DFT results

At the rev-vdW-DF2 level, Bi₂Se₃ (P3̄m1, trigonal) shows a volume of the unit cell of 149.0 Å³, a number of atoms in the cell of 5 and a volume per atom of 29.80 Å³.
At the r2SCAN+D4 level, Li₄Ag₂Te₃ (P3̄m1, trigonal) shows a unit cell volume (Z = 1) of 209.6 Å³.
At the r2SCAN+rVV10 level, TaO2At (Cmcm) shows a unit cell volume (16 atoms) of 315.7 Å³.
According to r²SCAN, BaFeTe₃ (P1, triclinic) has a unit cell volume (80 atoms) of 2809 Å³.